Task: estimate the DFT-PBEsol result for KMg2Cd2As3 (space group R-3m, No. 166).
Answer: unit-cell volume (hexagonal axes) 603.8 Å³ and number of formula units Z 3

Q: What does DFT-r2SCAN give for Nd2Ni3IrP4 (space group P-4m2, No. 115)?
A: The unit-cell volume (Z = 1) is 153.0 Å³.

Q: What does PET-OMAD-S (machine-learned potential) give for LiLaTi2O6 (space group I-42m, No. 121)?
A: The unit-cell volume is 223.9 Å³ and the number of atoms in the cell is 20.

Q: What does DFT-HSE06 give for LaLi5 (space group F-43m, No. 216)?
A: The unit-cell volume (Z = 4) is 559.5 Å³.

Q: What does DFT-r2SCAN give for cotunnite-type barium bromide?
A: The unit-cell volume is 414.8 Å³ and the number of formula units Z is 4.

Q: What does DFT-PBEsol give for Nd2O2Te (space group I4/mmm)?
A: The unit-cell volume (10 atoms) is 197.8 Å³.

Task: estimate the r2SCAN+rVV10 result for (C4H6O4)(CH4ON2) (space group C2/c).
Answer: unit-cell volume 739.2 Å³, number of atoms in the cell 88 and volume per atom 8.400 Å³

Task: estimate the PET-MAD-S 1.6 (machine-learned potential) result for Al5B2P2N5 (space group R3m, No. 160).
Answer: unit-cell volume (hexagonal axes, Z = 3) 464.5 Å³ and volume per atom 11.06 Å³